{"formula": "Gd4ScN5", "sg": "R-3m", "xc": "DFT (r2SCAN)", "remark": "the magnetic order is undecided", "magnetic moment per formula unit [μB]": 28.0}